{"formula": "Cs4CdP2", "sg": "R-3m", "xc": "r2SCAN+rVV10", "electron effective mass [m_e]": 0.31}
{"formula": "BaPdTe", "sg": "F-43m", "xc": "rVV10", "electron effective mass [m_e]": 0.06}
{"formula": "Hf3S5Te", "sg": "P31m", "xc": "mTASK", "electron effective mass [m_e]": 0.60}
{"formula": "KNa2DyCl6", "sg": "R3", "xc": "r2SCAN+rVV10", "electron effective mass [m_e]": 9.30}
{"formula": "CaMg2MnS4", "sg": "I4/mmm", "xc": "r2SCAN", "electron effective mass [m_e]": 0.71}
{"formula": "LiZrRuAs", "sg": "F-43m", "xc": "TASK", "electron effective mass [m_e]": 0.55}
{"formula": "C15H10O2", "sg": "P-1", "xc": "r2SCAN+rVV10", "electron effective mass [m_e]": 8.20}
{"formula": "AuF", "sg": "I41/amd", "xc": "LDA", "electron effective mass [m_e]": 1.11}